Within PBEsol, Sr2AgAuO4 (C2/m) is found to have a volume of the conventional unit cell (Z = 2) of 245.1 Å³.
BaAu3B2 (P6/mmm, hexagonal) was studied in PET-MAD-S 1.6 (machine-learned potential), where its conventional cell volume equals 101.1 Å³, its number of formula units Z equals 1 and its volume per atom equals 16.85 Å³.
Within r2SCAN, HfW8 (I4/mmm, tetragonal) is found to have a volume of the conventional unit cell of 293.9 Å³, a number of atoms in the cell of 18 and a volume per atom of 16.33 Å³.
MgZr3 (R-3m, rhombohedral) was studied in EAM (force field), where its volume of the unit cell (hexagonal axes) equals 272.6 Å³ and its number of formula units Z equals 3.
Within r2SCAN+rVV10, GeSb2O7 (C2/c, monoclinic) is found to have a cell volume V (Z = 4) of 428.0 Å³.
TaNbNiAl5 (Pmm2, orthorhombic) was studied in HSE06, where its cell volume (8 atoms) equals 121.7 Å³.
LaAl2C2 (P-3m1, trigonal) was studied in PBEsol, where its unit cell volume equals 68.83 Å³ and its number of atoms in the cell equals 5.
MgSnPbAs2 (Cm) was studied in MACE-MPA-0 (machine-learned potential), where its volume of the unit cell equals 258.9 Å³, its number of atoms in the cell equals 10 and its volume per atom equals 25.89 Å³.
Cs2SeI4 (I4/mmm, tetragonal) was studied in PET-OMAD-S+D3(BJ) (machine-learned potential), where its volume of the unit cell equals 620.8 Å³ and its number of formula units Z equals 2.
Li2NbBr6 (R-3, rhombohedral) was studied in r2SCAN+rVV10, where its unit-cell volume (hexagonal axes, 27 atoms) equals 696.6 Å³ and its volume per atom equals 25.80 Å³.
Within PBEsol, Nb2Cd3P4 (P-43m, cubic) is found to have a unit cell volume (Z = 1) of 194.3 Å³ and a volume per atom of 21.59 Å³.
MnOsSi4 (P4/mmm, tetragonal) was studied in MACE-MPA-0 (machine-learned potential), where its cell volume V equals 83.42 Å³, its number of formula units Z equals 1 and its volume per atom equals 13.90 Å³.
Within r2SCAN, ScIn2Se4 (Imma) is found to have a unit cell volume (28 atoms) of 756.2 Å³.
Within LAK, Ba2SnO2S2 (P2_1/m, monoclinic) is found to have a volume of the unit cell of 343.1 Å³ and a number of formula units Z of 2.
Within r2SCAN, NaTlAu2I4 (I222, orthorhombic) is found to have a unit-cell volume (Z = 2) of 607.6 Å³.
Within HSE06, Be2Zn2TeS3 (Cm, monoclinic) is found to have a unit-cell volume of 302.1 Å³ and a number of atoms in the cell of 16.